Computed values

crystal  symmetry  system  functional  remark  result  measured
tetragonal Cs₄TlBr₅  I4, #79  -0.5% biaxial strain in the (001) plane  r²SCAN  -  out-of-plane strain normal to (001) 0.153 %  -
monoclinic Cd₄Hg₂S₃TeSe₂  Cm, #8  -3.6% biaxial strain in the (001) plane  r²SCAN  -  volume per atom 27.1 Å³ per atom  -
rhombohedral InF₃  R3̄c, #167  -3% biaxial strain in the (0001) plane, other dimensions held  r²SCAN  -  calculated bandgap energy 5.12 eV  unstrained InF3 (R-3c): band gap 8.2 eV
CaZr0.75Ti0.25O3/LaAl0.75In0.25O3 on LaAl0.75In0.25O3(001)  -  -  a dielectric-dependent hybrid + SOC  this method failed a lab check: barrier for electrons  band offset CBM(LaAl₀.₇₅In₀.₂₅O₃) − CBM(CaZr₀.₇₅Ti₀.₂₅O₃) 1.262 eV  -
rhombohedral ZnAlAsS  R3m, #160  -  GGA-PBEsol  -  hole effective mass (harmonic mean over directions) 0.267 m_e; shear modulus (VRH average) 37.00 GPa; VRH Young's modulus 94.86 GPa; elastic stiffness c11 128.8 GPa; elastic stiffness c12 46.93 GPa  -
GdSeO3Cl  Pnma  F substituting for O (2-fold site), 1 in 12  GGA-PBEsol  doubtful  M_tot per cell 27 μ_B  -
tetragonal In₂Se₂S  I4₁md, #109  Se interstitial (Seᵢ), in the growth that favours it most  r2SCAN+rVV10 with HSE06 band edges  further charges may be stable  formation energy (charge +2, Fermi level at VBM) -0.08 eV; formation energy (charge +1, Fermi level at VBM) 0.46 eV; formation energy (charge 0, Fermi level at VBM) 0.35 eV; formation energy (charge -2, Fermi level at VBM) 4.00 eV  -
RhPBr2  P3m1  -  r2SCAN+rVV10  -  E_hull 0.0 meV atom⁻¹; E_coh 3.73 eV per atom; density 5.57 g/cm^3  -
orthorhombic Si₂N₂O(100)/rhombohedral InGaZnO₄(112̄0) interface, fit 2  -  -  r2SCAN+rVV10 with HSE06 band edges  -  band offset VBM(Si₂N₂O) − VBM(InGaZnO₄) 0.852 eV; band offset CBM(Si₂N₂O) − CBM(InGaZnO₄) 4.52 eV  -
beta-Ga2O3  C2/m  As on Ga's site, site 4i at 0.34 0 0.19  r2SCAN with HSE06 band edges  further charges may be stable  emission bandwidth at room temperature for hole capture by a center of charge 0 0.68 eV  -
monoclinic Ca₂ZrTaN₄  P2/m, #10  -  r²SCAN  -  elastic stiffness constant C11 417 GPa; elastic stiffness constant C12 95.6 GPa; elastic stiffness constant C13 88.2 GPa; elastic stiffness constant C22 407 GPa; elastic stiffness constant C23 90.9 GPa; elastic stiffness constant C33 376 GPa  -
tetragonal NbRhCu  I4mm, #107  -  r²SCAN  -  ab-plane ρ × λ 12.84 10⁻¹⁶ Ω m²; (ρλ)_c 12.68 10⁻¹⁶ Ω m²  -
cubic Zr₃Pd₄Sb₄  P4̄3m, #215  -  r²SCAN  -  calculated bandgap energy 0.77 eV  -
triclinic Bi₂B₈O₁₅  P1̄, #2  -  r²SCAN  -  static dielectric constant κ 7.1  -
orthorhombic La₃Pd₂Sn₇  Cmmm, #65  -  r²SCAN  -  partial DOS of La 5d states at EF per eV and La atom 0.45; partial DOS of La 4f states at EF per eV and La atom 0.089; partial DOS of Pd 4d states at EF per eV and Pd atom 0.15; partial DOS of Sn 5s states at EF per eV and Sn atom 0.047; partial DOS of Sn 5p states at EF per eV and Sn atom 0.23  -
monoclinic C₁₄H₂₀O₃S  C2, #5  -  r2SCAN+rVV10  -  me* 7.60 m_e  -